First-principles data

r2SCAN+rVV10 gives two-layer MnPSe3 a k_n of 45.2 GPa/nm, an interlayer sliding stiffness of 14.0 GPa/nm and an interlayer gap between outermost atomic planes of 3.31 Å.